DFT results

* La₃Rh₂Cu₂Ge₄ (Immm, No. 71): r²SCAN interband ε2 (0.5 eV) 43, interband ε2 (0.75 eV) 27, interband ε2 (1 eV) 30, interband ε2 (1.25 eV) 19, interband ε2 (1.5 eV) 17, interband ε2 (2 eV) 14
* InTi3S6 (R-3): r²SCAN interband ε2 (0.5 eV) 1.0, interband ε2 (0.75 eV) 0.51, interband ε2 (1 eV) 5.9, interband ε2 (1.25 eV) 8.1, interband ε2 (1.5 eV) 9.1, interband ε2 (2 eV) 10
* Ba₂La₂Sb₂O (I4/mmm, No. 139): r2SCAN+rVV10 interband ε2 (0.5 eV) 21, interband ε2 (0.75 eV) 12, interband ε2 (1 eV) 5.6, interband ε2 (1.25 eV) 4.0, interband ε2 (1.5 eV) 5.5, interband ε2 (2 eV) 4.4
* Hf₃Ru₂ (P4/mmm, No. 123): r²SCAN interband ε2 (3 eV) 16, interband ε2 (5 eV) 13
* V₆NiPt (Pm3̄, No. 200): r²SCAN interband ε2 (3 eV) 18, interband ε2 (5 eV) 8.7
* La₃YRu₈P₈ (P4/mmm, No. 123): r²SCAN interband ε2 (0.5 eV) 32, interband ε2 (0.75 eV) 18, interband ε2 (1 eV) 17, interband ε2 (1.25 eV) 12, interband ε2 (1.5 eV) 14, interband ε2 (2 eV) 13
* Ca₂Pt₃Al₉ (Cmcm, No. 63): r²SCAN interband ε2 (0.5 eV) 25, interband ε2 (0.75 eV) 18, interband ε2 (1 eV) 10, interband ε2 (1.25 eV) 4.7, interband ε2 (1.5 eV) 11, interband ε2 (2 eV) 24
* TaPd2Zn (P4/mmm): r²SCAN interband ε2 (3 eV) 10, interband ε2 (5 eV) 9.9
* Sc₄ZrN₅ (Immm, No. 71): r²SCAN interband ε2 (0.5 eV) 14, interband ε2 (0.75 eV) 5.1, interband ε2 (1 eV) 1.9, interband ε2 (1.25 eV) 0.92, interband ε2 (1.5 eV) 0.50, interband ε2 (2 eV) 0.24
* Y₄Mg₃In (R3̄m, No. 166): r²SCAN interband ε2 (3 eV) 12, interband ε2 (5 eV) 5.3
* Hf₂ZrCo (Pnma, No. 62): r²SCAN interband ε2 (0.5 eV) 81, interband ε2 (0.75 eV) 55, interband ε2 (1 eV) 44, interband ε2 (1.25 eV) 38, interband ε2 (1.5 eV) 32, interband ε2 (2 eV) 23
* CeCu₆O₈Br (Fm3̄m, No. 225): r²SCAN interband ε2 (0.5 eV) 7.1, interband ε2 (0.75 eV) 3.4, interband ε2 (1 eV) 3.5, interband ε2 (1.25 eV) 4.5, interband ε2 (1.5 eV) 5.7, interband ε2 (2 eV) 5.7
* SrIrGa₄ (Cmcm, No. 63): r²SCAN interband ε2 (0.5 eV) 87, interband ε2 (0.75 eV) 69, interband ε2 (1 eV) 46, interband ε2 (1.25 eV) 33, interband ε2 (1.5 eV) 27, interband ε2 (2 eV) 19
* TaWMo (Fmm2, No. 42): r²SCAN interband ε2 (0.5 eV) 56, interband ε2 (0.75 eV) 38, interband ε2 (1 eV) 30, interband ε2 (1.25 eV) 31, interband ε2 (1.5 eV) 30, interband ε2 (2 eV) 23
* Ba₃Pt₇B₂ (R3̄m, No. 166): r²SCAN interband ε2 (3 eV) 11, interband ε2 (5 eV) 7.0
* Ti₂NiPdAu₂Al₂ (P4̄m2, No. 115): r²SCAN interband ε2 (3 eV) 16, interband ε2 (5 eV) 11